Simulation summary

Task: estimate the r2SCAN+rVV10 result for the (100) surface of BaLaO in P4/nmm (ending in BaLaO over BaLaO).
Answer: outward shift δz of outer Ba atoms with respect to mid-slab 0.03 Å, outward shift δz of outer La atoms with respect to mid-slab -0.16 Å and outward shift δz of outer O atoms with respect to mid-slab -0.17 Å

Q: What does DFT (r2SCAN) give for the (11-20) surface of CsIO3 in R3m (ending in O over CsIO)?
A: The outward shift δz of outer O atoms with respect to mid-slab is -0.23 Å.